Computed values

At the r²SCAN+U level, SrCrF4 (C2/c) shows a magnetisation of 0.53 T.

At the r2SCAN meta-GGA level, rhombohedral Ca₃SiO₅ (#160) shows a percent change of axes for 1 percent of volume (a) of 0.28 and a percent change of axes for 1 percent of volume (c) of 0.43.

At the r2SCAN meta-GGA level, β-KSiH₃ (remark: the crystal is unstable) shows an energy to give off H2 of 0.35 eV per molecule.

According to r²SCAN+rVV10, a niobium phosphide (001) (I4₁md)/Hf₅Te₄ (110) (I4/m) stack has a shortest distance across of 2.67 Å.